We ran r²SCAN on Ba4Ir3TaO12 (space group R-3m) and found that its Fröhlich polaron constant α of conduction electrons is 1.84, its binding energy of the electron polaron is 91 meV, its m*_pol (electron) is 1.1 mₑ, its hole Fröhlich coupling constant is 2.78, its binding energy of the hole polaron is 139 meV and its effective mass of the hole polaron is 3.9 mₑ. When Se substituting for Si at the C49-TiSi2(131)/Si(111) interface (1.3×10¹⁴/cm²) is calculated with r²SCAN (remark: a nearly equal site gives another shift; an idealized interface; this method failed its lab check), the n-type Schottky barrier Φ_Bn is 0.31 eV and the Schottky barrier height to p-type material, φ_Bp is 0.47 eV. When Mg14ZnGa (space group P-6m2) is calculated with r²SCAN, the average volume per atom is 21 Å3/atom. When Ge3Te4 (space group C2/m) is calculated with r2SCAN+rVV10, the bare Drude plasma energy is 3.52 eV, the smallest principal Drude plasma energy ħω_p is 3.34 eV, the lowest bulk plasmon energy is 16.72 eV, the absorptance averaged over the solar spectrum in the opaque limit is 48 %, the T_lum (film thickness 10 nm) is 17 % and the spectral width of the hyperbolic regime is 0.00 eV. When Co3IrGa4 (space group Im-3m) is calculated with PBEsol (remark: the magnetic order is undecided), the magnetization M is 0.1 μ_B/atom. We ran HSE06 on Cd2Zn2STe3 (space group P3m1) and found that its formation enthalpy is -0.6 eV atom⁻¹. We ran r²SCAN on Ba4IrIn (space group C2/c) and found that its Ba–Ir nearest-neighbor distance is 3.10 Å and its Ba–In nearest-neighbor distance is 3.65 Å. When Hf4Nb2Al3C3 (space group C2/c) is calculated with r²SCAN, the 5d-projected local density of states at the Fermi level per eV per hafnium atom is 0.45, the 4d-projected local density of states at the Fermi level per eV per niobium atom is 0.65, the 3p-projected local density of states at the Fermi level per eV per aluminum atom is 0.13 and the 2p-projected local density of states at the Fermi level per eV per carbon atom is 0.044. When Fe2Pd3Pt (space group Cmmm) is calculated with r²SCAN, the ⟨V_Bader⟩(Fe) is 10.8 Å^3, the ⟨V_Bader⟩(Pd) is 15.4 Å^3 and the ⟨V_Bader⟩(Pt) is 17.6 Å^3. When Ba2RhTaO6 (space group P63/mmc) is calculated with r2SCAN shifted to the HSE06 gap, the refractive index perpendicular to the c axis at 589 nm is 2.26 and the index of refraction along c at a wavelength of 589 nm is 2.32. When Ba7Ru4O15Br2 (space group R-3m) is calculated with r²SCAN, the magnetic ordering temperature in the mean-field approximation is 504 K. We ran r²SCAN on WIr2Zn (space group P4/mmm) and found that its B_0 is 272 GPa. When CuAl2Ru2 (space group P2/c) (2 + 2 superlattice) is calculated with r²SCAN, the mean bond length at the Al site for 12-fold coordination is 2.673 Å and the mean bond length at the Ru site for 12-fold coordination is 2.679 Å. We ran HSE06 on a Sn-for-C substitution in beta-SiC and found that its trap level E_t − E_v (+3/+2) is 0.18 eV, its trap depth E_c − E_t (+3/+2) is 2.05 eV, its trap level E_t − E_v (+2/+1) is 0.51 eV, its trap depth E_c − E_t (+2/+1) is 1.72 eV, its trap level E_t − E_v (+1/0) is 0.96 eV and its trap depth E_c − E_t (+1/0) is 1.27 eV. We ran r2SCAN+rVV10 on the NiSi2(111)/GeSe monolayer junction (remark: the sheet didn't stay whole) and found that its work of separation without relaxation is 1.190 J m-2, its interface distance d is 2.605 Å, its contact work function is 4.675 eV and its vacuum level shift on adding the 2D layer is 0.009 eV. When PtTa2Te6 (space group P-1) is calculated with rev-vdW-DF2 (remark: doubtful: it relaxed to a cell whose proportions differ from the given one's by over 8%), the DOS near E_F (about ±0.2 eV) is 0.433 states/eV per atom.